r2SCAN+rVV10 with HSE06 band edges run on HgCd3Cl8 in R-3m, Li on Hg's site (remark: further charges may be stable) finished: FWHM at room temperature of the luminescence from electron capture by a centre of charge 0 = 0.69 eV
r2SCAN meta-GGA run on RuNi₅Sc₆ in No. 65 finished: imaginary part of the dielectric constant due to interband transitions at 0.5 eV = 76, imaginary part of the dielectric constant due to interband transitions at 0.75 eV = 33, imaginary part of the dielectric constant due to interband transitions at 1 eV = 16, imaginary part of the dielectric constant due to interband transitions at 1.25 eV = 12, imaginary part of the dielectric constant due to interband transitions at 1.5 eV = 9.5, imaginary part of the dielectric constant due to interband transitions at 2 eV = 7.1
r2SCAN meta-GGA run on Co₃ScGe₃ in No. 12 finished: E_f = -0.31 eV/atom
HSE06 hybrid DFT run on InCu₂LaO₄ in No. 164 finished: unit-cell edge length a = 3.596 Å, c lattice constant = 11.44 Å, density = 5.763 g cm⁻³, mean nearest-neighbour distance = 1.944 Å, smallest first-neighbour distance of copper = 1.814 Å, distance from Cu to its farthest first-shell neighbor = 1.825 Å
r2SCAN meta-GGA run on YbPdSb in F-43m finished: computed energy gap = 0.00 eV
r2SCAN+rVV10 run on film of Fm3̄m Rh₂P(110) on I4̄2d MgGeP₂(110) (remark: this method failed a lab check: work of separation) finished: interface separation energy = 2.36 J m-2
r2SCAN meta-GGA run on CrMnCoGa in Imm2 finished: maximum integrated spin magnetization within an atomic sphere = 3.37 μ_B
r2SCAN meta-GGA run on Al2GeS in I-42d, at 300 K finished: frequency ω at which the normalized cumulative κL reaches 50% = 51 cm^-1, frequency ω at which the normalized cumulative κL reaches 90% = 131 cm^-1
r2SCAN + SOC run on Ga7Se10 in R32, holes (remark: The holes are so heavy that they may hop rather than move in bands, which the calculation assumes) finished: maximum PF/τ at room temperature = 4.2 ×10¹⁰ W/(m K² s), maximum PF/τ at 600 K = 5.1 ×10¹⁰ W/(m K² s), maximum PF/τ at 900 K = 7.0 ×10¹⁰ W/(m K² s)
r2SCAN meta-GGA run on Au₂PdCa₈ in No. 8 finished: Ca 3d partial density of states at the Fermi level per eV per Ca atom = 0.53, Pd 4d partial density of states at the Fermi level per eV per Pd atom = 0.080, Au 5d partial density of states at the Fermi level per eV per Au atom = 0.038
r2SCAN meta-GGA run on RuMoNb in No. 129 finished: elastic shear modulus = 93.3 GPa, Young's modulus (Y) = 247 GPa, transverse contraction ratio = 0.33, density = 10.1 g cm⁻³, hydrostatic bulk modulus = 238 GPa, universal elastic anisotropy (AU) = 0.29
r2SCAN meta-GGA run on TaTi₇N₈ in No. 225, dilute solid solution of silicon (remark: it replaces Ta; with a chemical potential of -1.56 eV for the replaced atom) finished: dissolution energy from the elemental solute = 0.64 eV
r2SCAN meta-GGA run on InHf₂ScN in No. 123 finished: V/N = 17.6 Å3/atom
HSE06 hybrid DFT run on La3NAs2 in Immm finished: lowest q = 0 optical phonon frequency ν_opt (minus sign if imaginary) = -170.1 cm^-1
r2SCAN meta-GGA run on ZnPdSm in No. 189 finished: dimensionless electron–phonon coupling (EPC) strength λ = 0.68, share of the total EPC constant due to the three lowest-frequency phonon branches = 25 %, Tc (superconducting, no 4f moments) = 2.6 K, Tc (anisotropic gap, no 4f moments) = 2.8 K, superconducting transition temperature from the McMillan equation without 4f moments = 2.8 K, superconducting transition temperature from the Allen–Dynes equation without 4f moments = 2.9 K
r2SCAN meta-GGA run on CoFeLaAs₂ in No. 119 finished: computed energy gap = 0.00 eV
r2SCAN+U run on Ti2Si2O7 in C2/m finished: antiferromagnetic transition temperature = 21 K, mean-field critical temperature = 43 K, paramagnetic Curie–Weiss temperature = -43 K, bandwidth of the spin-wave dispersion = 23 meV, maximum spin-wave velocity = 8.5 km s⁻¹, magnon velocity (minimum) = 1.9 km s⁻¹
r2SCAN + SOC run on RbYVBr6 in P-31c finished: MCA constant = 0.0023 MJ/m³, magnetic anisotropy energy (MAE) = 0.0046 meV per magnetic atom, μ₀M_spin = 0.11 T
r2SCAN meta-GGA run on GaY₃S₂ in No. 71 finished: density of electronic states at εF = 0.18 per eV per atom
HSE06 hybrid DFT run on (010) MoLa₂N₄ surface in No. 14, terminated by N over La and LaN₂, from the bulk band edges finished: surface electron affinity (EA) = 1.15 eV
r2SCAN meta-GGA run on AlAgKF₆ in No. 5 finished: potassium 3p occupation number per atom = 6.0, band center ε_3p − E_VBM of occupied K states = -10.40 eV, silver 4d occupation number per atom = 9.3, band center ε_4d − E_VBM of occupied Ag states = -2.40 eV, aluminum 3p occupation number per atom = 0.5, band center ε_3p − E_VBM of occupied Al states = -4.26 eV
r2SCAN+rVV10 run on ScYSrTe₄ in No. 10 finished: V/N = 34.2 Å3/atom
r2SCAN meta-GGA run on AgAuZn in Imm2 finished: real part of the dielectric constant at a wavelength of 633 nm = -18, imaginary part of the relative permittivity at 633 nm = 5.7
HSE06 hybrid DFT run on zinc-blende AlAs, boron hopping between interstitial positions, q = +1 finished: migration barrier in all three dimensions = 0.40 eV
HSE06 hybrid DFT run on TaNiSi in P-62m, (10-10) surface, 10.6 Å film finished: electron work function = 3.75 eV
r2SCAN meta-GGA run on Ge₂SbO₆ in No. 15 (remark: has imaginary modes) finished: minimum phonon frequency (negative if imaginary) = -497 cm^-1
DFT-LDA run on Ni₁₅MnMg₈ in No. 166 finished: density of states N(E) averaged over approximately EF ± 0.4 eV = 0.881 states/eV per atom, maximum local spin moment = 2.648 μ_B
r2SCAN meta-GGA run on PtPdTi₆ in No. 200 finished: paramagnetic Curie–Weiss temperature = 100 K
r2SCAN+U run on Sr4CoRuO8 in Cmmm finished: average spin moment ms per Co site including the moments it induces = 4 μ_B, average spin moment ms per Ru site including the moments it induces = 3 μ_B
r2SCAN meta-GGA run on Ni3Ge4 in C2/m, (001) surface, no spin finished: γ_surf = 1.27 J m-2
r2SCAN+rVV10 run on Ti2TeSe3 in Pm finished: stiffness matrix element C46 = -3.6 GPa
PET-OMat-S (machine-learned potential) run on NbTiHf₂Si₈ in No. 21, Nb_Hf⁰, 36-atom cell, from the pure elements finished: ΔEf = -0.32 eV